V6Ti4TlCsO24 (space group R-3, No. 148), temperature: 300 by r2SCAN+U → phonon thermal conductivity in the c direction at 300 K from the BTE with r2SCAN+U force constants 1.30 W m-1 K-1